- Mg4Ru3OsB16 (Pm): r²SCAN+rVV10 formation energy from the elements -0.2 eV/atom
- Zn$_{11}$AuBa (C2/m, #12): r²SCAN density of states at the Fermi energy including spin-orbit interaction 0.32 per eV per atom
- BaPd2O3 (I41/amd), (110) surface, ending in half a plane of Pd over BaO3: r²SCAN change in distance of the outermost Pd atoms from the slab midplane on relaxation -1.10 Å
- Sn$_3$PtPd$_2$Y$_3$ (P$\bar{6}$2m, #189): r²SCAN zz component of the Sn electric-field-gradient tensor in its principal axis system -8.87 ×10²¹ V/m², η of the EFG at Sn 0.97